Computed values

compound & symmetry & system & theory & remark & result \\
\hline
La2YSi2 & P4/mbm & - & r²SCAN & - & nearest neighbours (Si–Si) 2.47 Å; nearest neighbours (Y–Si) 3.11 Å; nearest neighbours (La–Si) 3.23 Å \\
LiNi2P2 & I4/mmm & - & r²SCAN & metallic, and in good metals electrons carry most of the heat & electronic thermal conductivity by Wiedemann Franz at 300 K 35 W/(m K); bulk over shear modulus 2.73; longitudinal sound speed 6.35 km/s; transverse sound speed 3.15 km/s; mean sound speed 3.53 km/s; Debye temperature 451 K; minimum lattice thermal conductivity 1.3 W/(m K) \\
In2AlN2As & P3m1 & - & LDA & - & volume 16.3 Å³/atom \\
GdPd2Si(100) surface & Pnma & 11.0 Å thin film & GGA-PBEsol & - & density of states within about 0.2 eV of the Fermi level 0.745 states/eV per atom; spin polarisation near the Fermi level -21.61 %; largest spin moment on one atom 7.017 μB \\